Calculated properties

When BaSiP<sub>2</sub>O<sub>8</sub> [C2/m, no. 12] is calculated with HSE06, the scattering efficiency of the strongest Raman line above 50 cm⁻¹ in HSE06 is 28.6 10⁻⁹ per cm and steradian, the scattering efficiency of all the Raman lines above 50 cm⁻¹, longitudinal ones aside, in HSE06 is 103.2 10⁻⁹ per cm and steradian, the share of the strongest Raman line in the spectrum's area, in HSE06 is 28 % and the highest vibration at Γ, without the longitudinal shift, in HSE06 is 1233 cm⁻¹.